DFT results

Co5Si [P-62m] by PBEsol+DMFT -> electronic heat capacity coefficient γ 45.606 mJ/(mol K²)
trigonal N2STh2 [P-3m1, #164] by DFT-r2SCAN -> isochoric heat capacity (50 K) 24.5 J/(mol K), isochoric heat capacity (100 K) 56.0 J/(mol K), isochoric heat capacity (200 K) 90.5 J/(mol K), isochoric heat capacity (298 K) 105.5 J/(mol K), isochoric heat capacity (600 K) 119.0 J/(mol K), isochoric heat capacity (1000 K) 122.5 J/(mol K)
tetragonal CaIn4Mg2 [I4/mmm, #139] by DFT-r2SCAN -> energy above hull 65 meV/atom, cohesive energy 2.42 eV/atom, states at Fermi level 0.42 per eV per atom, unenhanced Sommerfeld coefficient 7.00 mJ/(mol K²), density 5.22 g/cm³
Nb3PdAg [I4mm] by DFT-r2SCAN -> energy above hull 69 meV/atom, cohesive energy 5.34 eV/atom, states at Fermi level 0.56 per eV per atom, unenhanced Sommerfeld coefficient 6.60 mJ/(mol K²), density 9.51 g/cm³